DFT results

With r2SCAN+rVV10, we obtain for 1L-PtSSe/1L-MgPSe3 a binding energy of 13.10 meV/Å², a spacing of 3.565 Å and an interface dipole of 0.10 eV.